Simulation summary

When tetragonal FeRhAl2 (I4/mmm) is calculated with r²SCAN, the Fe 3d contribution to N(EF) in states per eV per Fe atom is 0.35, the Rh 4d contribution to N(EF) in states per eV per Rh atom is 0.24 and the Al 3p contribution to N(EF) in states per eV per Al atom is 0.12. We ran r²SCAN on orthorhombic V2Co3Ga (Cmmm) and found that its V 3d contribution to N(EF) in states per eV per V atom is 0.57, its Co 3d contribution to N(EF) in states per eV per Co atom is 0.18, its Ga 4s contribution to N(EF) in states per eV per Ga atom is 0.040 and its Ga 4p contribution to N(EF) in states per eV per Ga atom is 0.081. When tetragonal Sc4GeCAs (I4mm) is calculated with r²SCAN, the Sc 3d contribution to N(EF) in states per eV per Sc atom is 1.02, the Ge 4s contribution to N(EF) in states per eV per Ge atom is 0.005, the Ge 4p contribution to N(EF) in states per eV per Ge atom is 0.064, the C 2p contribution to N(EF) in states per eV per C atom is 0.044, the As 4s contribution to N(EF) in states per eV per As atom is 0.008 and the As 4p contribution to N(EF) in states per eV per As atom is 0.056. When monoclinic Mg5Ru (C2/m) is calculated with r²SCAN, the Ru 4d contribution to N(EF) in states per eV per Ru atom is 0.79. We ran r²SCAN on monoclinic LaTaSe3 (C2/m) and found that its La 5d contribution to N(EF) in states per eV per La atom is 0.22, its La 4f contribution to N(EF) in states per eV per La atom is 0.044, its Ta 5d contribution to N(EF) in states per eV per Ta atom is 1.05 and its Se 4p contribution to N(EF) in states per eV per Se atom is 0.10. We ran r²SCAN on Sc8Ru2Al (Imm2) and found that its Sc 3d contribution to N(EF) in states per eV per Sc atom is 0.70, its Ru 4d contribution to N(EF) in states per eV per Ru atom is 0.23 and its Al 3p contribution to N(EF) in states per eV per Al atom is 0.18. When orthorhombic NiBi (Cmcm) is calculated with r²SCAN, the Ni 3d contribution to N(EF) in states per eV per Ni atom is 0.69, the Bi 6s contribution to N(EF) in states per eV per Bi atom is 0.060 and the Bi 6p contribution to N(EF) in states per eV per Bi atom is 0.41. When rhombohedral V2AuN (R-3m) is calculated with r²SCAN, the V 3d contribution to N(EF) in states per eV per V atom is 0.67, the Au 5d contribution to N(EF) in states per eV per Au atom is 0.11 and the N 2p contribution to N(EF) in states per eV per N atom is 0.064. We ran r²SCAN+rVV10 on monoclinic La6SbAs2S3 (C2/m) and found that its S 3p contribution to N(EF) in states per eV per S atom is 0.049. When triclinic HI8 (P-1) is calculated with r²SCAN+rVV10, the H 1s contribution to N(EF) in states per eV per H atom is 0.001 and the I 5p contribution to N(EF) in states per eV per I atom is 0.27. We ran r²SCAN on tetragonal Th2Pd2In (P4/mbm) and found that its Th 6d contribution to N(EF) in states per eV per Th atom is 0.89, its Th 5f contribution to N(EF) in states per eV per Th atom is 0.26, its Pd 4d contribution to N(EF) in states per eV per Pd atom is 0.12, its In 5s contribution to N(EF) in states per eV per In atom is 0.031 and its In 5p contribution to N(EF) in states per eV per In atom is 0.51. When orthorhombic BaAu2InSe4 (I222) is calculated with r²SCAN+rVV10, the Ba 5d contribution to N(EF) in states per eV per Ba atom is 0.033, the Au 5d contribution to N(EF) in states per eV per Au atom is 0.30, the In 5s contribution to N(EF) in states per eV per In atom is 0.011, the In 5p contribution to N(EF) in states per eV per In atom is 0.034 and the Se 4p contribution to N(EF) in states per eV per Se atom is 0.34. We ran r²SCAN on Ti4SnSiC2 (P-6m2) and found that its Ti 3d contribution to N(EF) in states per eV per Ti atom is 0.67, its Sn 5s contribution to N(EF) in states per eV per Sn atom is 0.013, its Sn 5p contribution to N(EF) in states per eV per Sn atom is 0.15, its Si 3p contribution to N(EF) in states per eV per Si atom is 0.21 and its C 2p contribution to N(EF) in states per eV per C atom is 0.041. We ran r²SCAN+rVV10 on La4Sb2TeS (Imma) and found that its La 5d contribution to N(EF) in states per eV per La atom is 0.58, its La 4f contribution to N(EF) in states per eV per La atom is 0.11, its Sb 5s contribution to N(EF) in states per eV per Sb atom is 0.002, its Sb 5p contribution to N(EF) in states per eV per Sb atom is 0.090, its Te 5s contribution to N(EF) in states per eV per Te atom is 0.004 and its Te 5p contribution to N(EF) in states per eV per Te atom is 0.059. When YRh2 (P63/mmc) is calculated with r²SCAN, the Y 4d contribution to N(EF) in states per eV per Y atom is 0.25 and the Rh 4d contribution to N(EF) in states per eV per Rh atom is 0.70. We ran r²SCAN on tetragonal TaRu2Zn (P4/mmm) and found that its Ta 5d contribution to N(EF) in states per eV per Ta atom is 0.25, its Ru 4d contribution to N(EF) in states per eV per Ru atom is 0.88 and its Zn 3d contribution to N(EF) in states per eV per Zn atom is 0.041. We ran r²SCAN on PdPt14Cu (Amm2) and found that its Pd 4d contribution to N(EF) in states per eV per Pd atom is 1.38, its Pt 5d contribution to N(EF) in states per eV per Pt atom is 1.54 and its Cu 3d contribution to N(EF) in states per eV per Cu atom is 0.33. We ran r²SCAN on monoclinic Y3Ga4Al7 (C2/m) and found that its Y 4d contribution to N(EF) in states per eV per Y atom is 0.41, its Ga 4s contribution to N(EF) in states per eV per Ga atom is 0.069, its Ga 4p contribution to N(EF) in states per eV per Ga atom is 0.17 and its Al 3p contribution to N(EF) in states per eV per Al atom is 0.14. When Ag2InSe3 (Fdd2) is calculated with r²SCAN+rVV10, the Ag 4d contribution to N(EF) in states per eV per Ag atom is 0.33, the In 5s contribution to N(EF) in states per eV per In atom is 0.010, the In 5p contribution to N(EF) in states per eV per In atom is 0.039 and the Se 4p contribution to N(EF) in states per eV per Se atom is 0.65. We ran r²SCAN+U on cubic Ho2Fe2O7 (Fd-3m) and found that its Ho 5d contribution to N(EF) in states per eV per Ho atom is 0.015, its Fe 3d contribution to N(EF) in states per eV per Fe atom is 0.18 and its O 2p contribution to N(EF) in states per eV per O atom is 0.20. When orthorhombic Lu7Te (Cmcm) is calculated with r²SCAN, the Lu 5d contribution to N(EF) in states per eV per Lu atom is 0.99, the Lu 4f contribution to N(EF) in states per eV per Lu atom is 0.002, the Te 5s contribution to N(EF) in states per eV per Te atom is 0.009 and the Te 5p contribution to N(EF) in states per eV per Te atom is 0.075. We ran r²SCAN+rVV10 on La3HfBi5 (P63/mcm) and found that its La 5d contribution to N(EF) in states per eV per La atom is 0.23, its La 4f contribution to N(EF) in states per eV per La atom is 0.080, its Hf 5d contribution to N(EF) in states per eV per Hf atom is 0.42, its Bi 6s contribution to N(EF) in states per eV per Bi atom is 0.009 and its Bi 6p contribution to N(EF) in states per eV per Bi atom is 0.31. When trigonal Pb2As2Po5 (P-3m1) is calculated with r²SCAN+rVV10, the Pb 6s contribution to N(EF) in states per eV per Pb atom is 0.002, the Pb 6p contribution to N(EF) in states per eV per Pb atom is 0.001, the As 4s contribution to N(EF) in states per eV per As atom is 0.00, the As 4p contribution to N(EF) in states per eV per As atom is 0.002 and the Po 6p contribution to N(EF) in states per eV per Po atom is 0.006. We ran r²SCAN on monoclinic La6Ag3Au (P21/m) and found that its La 5d contribution to N(EF) in states per eV per La atom is 1.04, its La 4f contribution to N(EF) in states per eV per La atom is 0.12, its Ag 4d contribution to N(EF) in states per eV per Ag atom is 0.060 and its Au 5d contribution to N(EF) in states per eV per Au atom is 0.072. We ran r²SCAN on rhombohedral Mg3IrZn8 (R3m) and found that its Ir 5d contribution to N(EF) in states per eV per Ir atom is 0.42 and its Zn 3d contribution to N(EF) in states per eV per Zn atom is 0.006. We ran r²SCAN on V3MnGa (C2/m) and found that its V 3d contribution to N(EF) in states per eV per V atom is 0.48, its Mn 3d contribution to N(EF) in states per eV per Mn atom is 0.24, its Ga 4s contribution to N(EF) in states per eV per Ga atom is 0.009 and its Ga 4p contribution to N(EF) in states per eV per Ga atom is 0.096. We ran r²SCAN on LaNiRhSbP (P4/nmm) and found that its P 3p contribution to N(EF) in states per eV per P atom is 0.18. We ran r²SCAN on orthorhombic La2Pt (Pnma) and found that its La 5d contribution to N(EF) in states per eV per La atom is 1.04, its La 4f contribution to N(EF) in states per eV per La atom is 0.12 and its Pt 5d contribution to N(EF) in states per eV per Pt atom is 0.20. When orthorhombic LaScGa3 (Cmcm) is calculated with r²SCAN, the La 5d contribution to N(EF) in states per eV per La atom is 0.63, the La 4f contribution to N(EF) in states per eV per La atom is 0.043, the Sc 3d contribution to N(EF) in states per eV per Sc atom is 0.70, the Ga 4s contribution to N(EF) in states per eV per Ga atom is 0.007 and the Ga 4p contribution to N(EF) in states per eV per Ga atom is 0.16. When monoclinic Sr3Al2Sb4 (C2/m) is calculated with r²SCAN+rVV10, the Sr 4d contribution to N(EF) in states per eV per Sr atom is 0.032, the Al 3p contribution to N(EF) in states per eV per Al atom is 0.051, the Sb 5s contribution to N(EF) in states per eV per Sb atom is 0.006 and the Sb 5p contribution to N(EF) in states per eV per Sb atom is 0.050. We ran r²SCAN on monoclinic Ti2V3Al2 (C2/m) and found that its Ti 3d contribution to N(EF) in states per eV per Ti atom is 1.21, its V 3d contribution to N(EF) in states per eV per V atom is 0.66 and its Al 3p contribution to N(EF) in states per eV per Al atom is 0.15. We ran r²SCAN on orthorhombic Nb12WSn3 (Pmmm) and found that its Nb 4d contribution to N(EF) in states per eV per Nb atom is 0.94, its W 5d contribution to N(EF) in states per eV per W atom is 0.34, its Sn 5s contribution to N(EF) in states per eV per Sn atom is 0.025 and its Sn 5p contribution to N(EF) in states per eV per Sn atom is 0.16.